r2SCAN+rVV10 run on Be5Sb2Te4 (space group Pnma) finished: conventional cell volume = 1028 Å³, number of atoms in the cell = 44
r2SCAN run on SiSbAsO7 (space group P63, no. 173) finished: volume of the conventional unit cell (Z = 2) = 275.6 Å³